DFT results

Calculations on SiSn (P6_3mc, hexagonal) with PBEsol yield a unit cell volume of 107.6 Å³ and a number of formula units Z of 2. With mBEEF, we obtain for BaPb2SnTe4 (P4/mmm) a unit cell volume of 293.7 Å³, a number of atoms in the cell of 8 and a volume per atom of 36.72 Å³. With PBE, we obtain for BiNbHTe (R3m) a volume of the conventional unit cell (hexagonal axes) of 264.6 Å³ and a number of atoms in the cell of 12. With CHGNet 0.3.0+D3(BJ) (machine-learned potential), we obtain for 1T-SnSe2 (P-3m1) a cell volume V of 73.74 Å³ and a number of formula units Z of 1. Calculations on Ga2O6V7 (C2/m, monoclinic) with PBEsol yield a unit cell volume of 311.0 Å³ and a number of atoms in the cell of 30. Calculations on BiBr5Sr4 (C2/m, monoclinic) with PET-MAD-S 1.6 (machine-learned potential) yield a unit-cell volume of 769.0 Å³, a number of atoms in the cell of 20 and a volume per atom of 38.45 Å³. Calculations on K (Im-3m) with optPBE-vdW yield a cell volume of 142.1 Å³ and a number of atoms in the cell of 2. Calculations on Zr26SnO54 (R-3m) with r²SCAN yield a unit-cell volume (hexagonal axes) of 2688 Å³ and a number of formula units Z of 3.